Computed values

1. Sc₄AsSe₂S (P2/m, no. 10): DFT (r2SCAN) convex hull distance ΔE_hull 28 meV/atom, cohesive energy (E_coh) 5.24 eV/atom, DOS at the Fermi level 0.48 per eV per atom, Sommerfeld constant without mass enhancement 9.12 mJ/(mol K²), crystallographic density Dx 4.67 g/cm3
2. Ga₆Rh₄Ca (P-6m2, no. 187): DFT (r2SCAN) convex hull distance ΔE_hull 89 meV/atom, cohesive energy (E_coh) 4.33 eV/atom, DOS at the Fermi level 0.33 per eV per atom, Sommerfeld constant without mass enhancement 8.5 mJ/(mol K²), crystallographic density Dx 8.08 g/cm3
3. Al₃RuY (Pm-3m, no. 221): DFT (r2SCAN) convex hull distance ΔE_hull 67 meV/atom, cohesive energy (E_coh) 4.88 eV/atom, DOS at the Fermi level 0.35 per eV per atom, Sommerfeld constant without mass enhancement 4.10 mJ/(mol K²), crystallographic density Dx 5.12 g/cm3
4. Hf₃ScSe₈ (C2/m, no. 12): r²SCAN+rVV10 convex hull distance ΔE_hull 55 meV/atom, cohesive energy (E_coh) 5.34 eV/atom, DOS at the Fermi level 0.26 per eV per atom, Sommerfeld constant without mass enhancement 7.4 mJ/(mol K²), crystallographic density Dx 6.60 g/cm3, formation energy with SOC -1.520 eV/atom
5. PtRhYLa (Amm2, no. 38): DFT (r2SCAN) convex hull distance ΔE_hull 34 meV/atom, cohesive energy (E_coh) 5.84 eV/atom, DOS at the Fermi level 0.54 per eV per atom, Sommerfeld constant without mass enhancement 5.08 mJ/(mol K²), crystallographic density Dx 9.50 g/cm3, formation energy with SOC -1.027 eV/atom
6. Zr3Zn (Pm-3n): DFT (r2SCAN) convex hull distance ΔE_hull 37 meV/atom, cohesive energy (E_coh) 4.76 eV/atom, DOS at the Fermi level 0.93 per eV per atom, Sommerfeld constant without mass enhancement 8.72 mJ/(mol K²), crystallographic density Dx 6.82 g/cm3
7. TiRhMnO₆ (P-31c, no. 163): r²SCAN+U convex hull distance ΔE_hull 128 meV/atom, DOS at the Fermi level 0.16 per eV per atom, Sommerfeld constant without mass enhancement 3.33 mJ/(mol K²), crystallographic density Dx 5.67 g/cm3
8. AlNi₇Si₂ (I4/mmm, no. 139): DFT (r2SCAN) convex hull distance ΔE_hull 85 meV/atom, cohesive energy (E_coh) 4.96 eV/atom, DOS at the Fermi level 0.36 per eV per atom, Sommerfeld constant without mass enhancement 8.5 mJ/(mol K²), crystallographic density Dx 7.04 g/cm3
9. U₂Pa₂Se₇ (Imm2, no. 44): DFT (r2SCAN) convex hull distance ΔE_hull 14 meV/atom, cohesive energy (E_coh) 5.41 eV/atom, DOS at the Fermi level 0.23 per eV per atom, Sommerfeld constant without mass enhancement 6.1 mJ/(mol K²), crystallographic density Dx 8.91 g/cm3, formation energy with SOC -1.635 eV/atom
10. Hf2RuGa3 (P63/mmc): DFT (r2SCAN) convex hull distance ΔE_hull 25 meV/atom, cohesive energy (E_coh) 5.17 eV/atom, DOS at the Fermi level 0.59 per eV per atom, Sommerfeld constant without mass enhancement 8.34 mJ/(mol K²), crystallographic density Dx 11.32 g/cm3, formation energy with SOC -0.582 eV/atom
11. PuThNa₂F₈ (I-4m2, no. 119): DFT (r2SCAN) convex hull distance ΔE_hull 44 meV/atom, cohesive energy (E_coh) 5.30 eV/atom, DOS at the Fermi level 0.06 per eV per atom, Sommerfeld constant without mass enhancement 1.8 mJ/(mol K²), crystallographic density Dx 6.27 g/cm3, formation energy with SOC -3.734 eV/atom
12. Sc6Rh5Al (Immm): DFT (r2SCAN) convex hull distance ΔE_hull 39 meV/atom, cohesive energy (E_coh) 5.52 eV/atom, DOS at the Fermi level 0.40 per eV per atom, Sommerfeld constant without mass enhancement 11.3 mJ/(mol K²), crystallographic density Dx 6.60 g/cm3